Calculations on IrNa4O5 (P-1) with r²SCAN yield a hole mass m_h at 10 degrees from [10−1] of 13 mₑ, a hole mass m_h at 14 degrees from [111] of 19 mₑ and a m_h* (18° from b) of 37 mₑ.

Calculations on cadmium incorporated on the indium sublattice in Al5InP3Sb3 (P3m1) (1/4 substitution) with TPSSh (remark: doubtful) yield a net spin magnetisation per cell of 0.000 μ_B and a largest local magnetic moment (spin contribution) of 0.000 μ_B.